Calculated properties

According to SCAN, W5Ta3 in Cmmm has a calculated bandgap energy of 0.00 eV.
At the r2SCAN with HSE06 band edges level, VSi2/Si(001), with Ti segregated at the interface (remark: this method failed its lab check) shows an electron barrier height of 0.64 eV and a hole barrier height of 0.48 eV.
According to r2SCAN, PdRhLaSbAs in P4/nmm has a ħω_p (intraband, unscreened) of 4.27 eV, a minimum Drude plasma frequency over polarization directions of 3.62 eV, a lowest-energy plasmon of 14.36 eV, a solar absorptance of an opaque sample of 48 %, a visible transmittance T_vis at a film thickness of 10 nm of 37 % and a bandwidth of hyperbolic dispersion of 0.00 eV.
At the r2SCAN+rVV10 level, C7H3BrFNO3 in P21 shows a bulk modulus B of 16 GPa.